Calculated properties

When Ba2 Ir1 O6 Zn1 (Fm-3m, no. 225) is calculated with r²SCAN (remark: not the ground state), the min. optical phonon freq. at Γ (imag. as negative) is 120.7 1/cm.

When Cu1 Ni1 Sb2 (P-3m1, no. 164) is calculated with LDA, the min. optical phonon freq. at Γ (imag. as negative) is 118.6 1/cm.

When ordered Mg0.4Cd0.4Hg0.2Te (R3m, no. 160) is calculated with r²SCAN, the min. optical phonon freq. at Γ (imag. as negative) is 18.60 1/cm.

When Sc1 V5 (Cmmm, no. 65) is calculated with r²SCAN, the min. optical phonon freq. at Γ (imag. as negative) is 95.68 1/cm.

When Al1 B1 Cd4 Ir4 (C2/m, no. 12) is calculated with GGA-PBEsol, the min. optical phonon freq. at Γ (imag. as negative) is 70.37 1/cm.

We ran LDA on PbAl2O4 (lead aluminate) (P6322, no. 182) and found that its min. optical phonon freq. at Γ (imag. as negative) is -144.0 1/cm.

We ran GGA-PBEsol on AlB2-type hafnium diboride (P6/mmm, no. 191) (+3% axial strain in the [11-20] direction) and found that its min. optical phonon freq. at Γ (imag. as negative) is 431.0 1/cm.

When BaS3 (Aea2) (-2.4% uniaxial strain along [010]) is calculated with GGA-PBEsol, the min. optical phonon freq. at Γ (imag. as negative) is 44.63 1/cm.